{"formula": "KCu2Cl4F", "sg": "P-1", "xc": "r2SCAN+rVV10", "maximum magnetic moment on an individual atom [μ_B]": 0.63, "spontaneous magnetization [T]": 0.00, "energy change from FM to the most stable non-FM ordering [meV per magnetic atom]": -4}